Simulation summary

Formula; Symmetry; Theory; Result
orthorhombic Li6H4O; Cmcm; r2SCAN; "Vzz at the O nucleus -3.75 ×10²¹ V/m²; O quadrupolar asymmetry parameter ηQ 0.69; magnitude of e²qQ/h at the O site 2.32 MHz; highest NQR transition frequency for O 0.645 MHz"
Ni2Cu8Zn; C2/m; r2SCAN; "Vzz at the Ni nucleus -0.97 ×10²¹ V/m²; Ni quadrupolar asymmetry parameter ηQ 0.03; magnitude of e²qQ/h at the Ni site 3.79 MHz; highest NQR transition frequency for Ni 1.89 MHz; Vzz at the Zn nucleus 1.92 ×10²¹ V/m²; Zn quadrupolar asymmetry parameter ηQ 0.01"
tetragonal ordered BaSe0.5S0.5; I41/amd; r2SCAN+rVV10; "Vzz at the Ba nucleus 1.53 ×10²¹ V/m²; Ba quadrupolar asymmetry parameter ηQ 0.60; magnitude of e²qQ/h at the Ba site 8.74 MHz; highest NQR transition frequency for Ba 4.63 MHz; Vzz at the Se nucleus 0.97 ×10²¹ V/m²; Se quadrupolar asymmetry parameter ηQ 0.00"
monoclinic C10H10ClNO3; P21; r2SCAN+rVV10; "Vzz at the N nucleus -9.90 ×10²¹ V/m²; N quadrupolar asymmetry parameter ηQ 0.04; magnitude of e²qQ/h at the N site 4.89 MHz; highest NQR transition frequency for N 3.71 MHz; Vzz at the Cl nucleus 35.1 ×10²¹ V/m²; Cl quadrupolar asymmetry parameter ηQ 0.12"
orthorhombic Ni2Mg3Y2; Cmmm; r2SCAN; "Vzz at the Y nucleus 2.40 ×10²¹ V/m²; Y quadrupolar asymmetry parameter ηQ 0.81; Vzz at the Ni nucleus 5.65 ×10²¹ V/m²; Ni quadrupolar asymmetry parameter ηQ 0.61; magnitude of e²qQ/h at the Ni site 22.1 MHz; highest NQR transition frequency for Ni 11.7 MHz"
trigonal Pd4Mg2Sc3; P-3m1; r2SCAN; "Vzz at the Mg nucleus -0.13 ×10²¹ V/m²; Mg quadrupolar asymmetry parameter ηQ 0.00; magnitude of e²qQ/h at the Mg site 0.645 MHz; highest NQR transition frequency for Mg 0.193 MHz"
tetragonal InPdBaGe2; I4mm; r2SCAN; "Vzz at the Ba nucleus 1.21 ×10²¹ V/m²; Ba quadrupolar asymmetry parameter ηQ 0.00; magnitude of e²qQ/h at the Ba site 6.90 MHz; highest NQR transition frequency for Ba 3.45 MHz; Vzz at the Pd nucleus -0.79 ×10²¹ V/m²; Pd quadrupolar asymmetry parameter ηQ 0.00"
MgMn4Si8O22; P1; r2SCAN+U; "Vzz at the Mg nucleus -1.49 ×10²¹ V/m²; Mg quadrupolar asymmetry parameter ηQ 0.60; magnitude of e²qQ/h at the Mg site 7.16 MHz; highest NQR transition frequency for Mg 2.02 MHz"
tetragonal KCO; I4/mmm; r2SCAN; "Vzz at the K nucleus 0.88 ×10²¹ V/m²; K quadrupolar asymmetry parameter ηQ 0.00; magnitude of e²qQ/h at the K site 1.28 MHz; highest NQR transition frequency for K 0.640 MHz; Vzz at the C nucleus 0.70 ×10²¹ V/m²; C quadrupolar asymmetry parameter ηQ 0.00"
monoclinic Ga2Fe5Mn5; C2/m; r2SCAN; "Vzz at the Ga nucleus -2.54 ×10²¹ V/m²; Ga quadrupolar asymmetry parameter ηQ 0.86; magnitude of e²qQ/h at the Ga site 10.5 MHz; highest NQR transition frequency for Ga 5.87 MHz"
C5H4ClNO3S; P21/c; r2SCAN+rVV10; "Vzz at the N nucleus 2.19 ×10²¹ V/m²; N quadrupolar asymmetry parameter ηQ 0.10; magnitude of e²qQ/h at the N site 1.08 MHz; highest NQR transition frequency for N 0.838 MHz; Vzz at the S nucleus 2.65 ×10²¹ V/m²; S quadrupolar asymmetry parameter ηQ 0.50"
monoclinic Os2NiLa6Br3; C2/m; r2SCAN+rVV10; "Vzz at the Ni nucleus -4.08 ×10²¹ V/m²; Ni quadrupolar asymmetry parameter ηQ 0.05; magnitude of e²qQ/h at the Ni site 16.0 MHz; highest NQR transition frequency for Ni 8.00 MHz"